Computed values

Hf3VCo4 (space group P4/mmm), +2% biaxial strain in the (001) plane, other dimensions held by HISS → density of states within about 0.2 eV of the Fermi energy 0.239 states/eV per atom, spin polarisation in the vicinity of the Fermi level 77.04 %, highest spin magnetic moment among all atomic sites 1.705 μ_B